Compound	Space group	System	Method	Remark	Result
I-42d AgGaSe2(101) on I-42d MgGeAs2(101), fit 2	-	-	HSE06 hybrid DFT	this method missed its lab check	valence band offset (AgGaSe2 relative to MgGeAs2) -0.27 eV; conduction band offset (AgGaSe2 relative to MgGeAs2) -0.40 eV
Pb2ZnF6	P42/ncm	-	r²SCAN shifted to the HSE06 gap with spin–orbit coupling	-	direct absorption onset at α = 1 μm⁻¹ 6.25 eV; calculated offset of the absorption onset above the band gap 0.72 eV; direct absorption onset at α = 10 μm⁻¹ 6.53 eV; direct contribution to the absorption coefficient at 589 nm 0.00 per μm; limiting efficiency of a 0.5-micrometre-thick solar cell based on the direct absorption spectrum 0.0 %
HfTaS3Se	Pm	-	optB88-vdW	-	D(E) averaged from about 0.2 eV below to about 0.2 eV above EF 0.356 states/eV per atom
La2MgNiO6	R-3	Er on the La site, growth conditions most conducive to defect formation	r²SCAN with HSE06 band edges	further charges may be stable	energy of defect formation with the Fermi level at the gap centre 0.98 eV